Computed values

MnCoPtAl (F-43m, no. 216) by DFT-PBEsol => magnetic moment 5.0 μB/formula unit
NiPt$_2$Cu$_3$ (Pmmm, no. 47) by rMS-RPBEl (remark: another spin order may be lower) => magnetic moment 1.28 μB per formula unit
Cd5MnBr12 (C2/m) by r2SCAN+U+rVV10 => net moment per formula unit 0.00 μB
Li$_4$CrFe$_3$O$_8$ (P2/m, no. 10) by DFT-PBEsol (remark: another spin order may be lower) => net moment per formula unit 6.00 μB
CrFe3PtNi (Pm) by DFT-PBEsol (remark: doubtful; another spin order may be lower) => total spin moment per formula unit 5.27 μB
K$_3$AgMn$_2$Br$_9$ (P-3m1, no. 164) by r2SCAN+U+rVV10 => total magnetic moment per formula unit 9.0 μB
La$_{16}$Al$_{13}$ (P-62m, no. 189) by DFT (r2SCAN) => total spin moment 0.43 μB per formula unit
GdOF (gadolinium oxyfluoride) (P4/nmm, no. 129) by PBEsol+U (remark: other calculations of this phase find no net moment) => magnetic moment 7.00 μB per formula unit
MnH2 (Fm-3m) by PBEsol+SOC => net moment per formula unit 2.42 μB
Zr$_5$C$_4$Sb (P6$_3$/mmc, no. 194) by DFT-PBEsol => net moment 0.00 μB/formula unit
NaNiF$_3$ (sodium nickel fluoride) (Cmcm, no. 63) by DFT-PBE => magnetic moment per formula unit 0.00 μB
Heusler Ni$_2$MnSn (Fm-3m, no. 225) by DFT-PBEsol => magnetic moment 3.91 μB per formula unit
Al$_2$Si$_5$C$_5$N$_2$ (R3m, no. 160) by r2SCAN+rVV10 => total spin moment 0.00 μB per formula unit
InMnVF6 (P312) by MS-B86bl (remark: another spin order may be lower) => total spin moment per formula unit 7.00 μB
La$_2$MnO$_4$ (I4/mmm, no. 139) by EV93 => total spin moment 0.00 μB/formula unit
RbOsF$_6$ (R-3, no. 148) by MS0 (remark: other calculations of this phase find no net moment) => magnetic moment 3.00 μB/formula unit
TiTa$_2$NbO$_8$ (Imm2, no. 44) by DFT-PBEsol (remark: doubtful; another spin order may be lower) => total magnetic moment 0.79 μB per formula unit
CaF2·4H2O (P1) by r2SCAN+D3 => magnetic moment per formula unit 0.00 μB
CdFeO$_2$ (I4$_1$22, no. 98) by DFT (LDA) (remark: another spin order may be lower) => total magnetic moment 2.99 μB per formula unit
NiC$_2$N$_2$S$_2$ (C2/m, no. 12) by r2SCANh (remark: other calculations of this phase find no net moment) => total magnetic moment 2.00 μB per formula unit
Mn3Fe3Sb2P (P-6) by DFT (LDA) (remark: another spin order may be lower) => magnetic moment 13.10 μB per formula unit
C$_{18}$H$_4$CuF$_{10}$N$_2$O$_4$ (P-1, no. 2) by r2SCAN+rVV10 => total spin moment 0.00 μB per formula unit
CrPd8 (I4/mmm) by AM05 (remark: other calculations of this phase find no net moment) => total magnetic moment per formula unit 2.42 μB
Co$_6$NbTe$_3$ (P6$_3$/m, no. 176) by DFT (r2SCAN) => total spin moment per formula unit 3.02 μB
Mg$_3$HgSe$_4$ (Pm-3m, no. 221) by r2SCAN+rVV10 => M$_{tot}$ per f.u. 0.00 Bohr magnetons
Na$_2$Sc$_2$Sb$_2$O (I4/mmm, no. 139) by r2SCAN+rVV10 => magnetic moment per formula unit 0.00 μB
Pb$_3$CdSe$_4$ (Pm-3m, no. 221) by r2SCAN+rVV10 => total spin moment 0.00 μB/formula unit
Ra$_3$CdO$_4$ (R-3c, no. 167) by DFT (r2SCAN) => total magnetic moment per formula unit 0.00 μB
NiGaF$_5$ (Immm, no. 71) by DFT-PBEsol (remark: other calculations of this phase find no net moment) => magnetic moment 2.00 μB/formula unit
CePtZn (Pnma) by DFT-PBEsol (remark: doubtful) => magnetic moment 0.01 μB per formula unit
Zn$_2$Ti$_3$O$_8$ (P1, no. 1) by hybrid DFT (HSE06) => total spin moment 0.00 μB per formula unit
USnS (P4/nmm, no. 129) by PBEsol+SOC (remark: another spin order may be lower) => total spin moment 1.74 μB/formula unit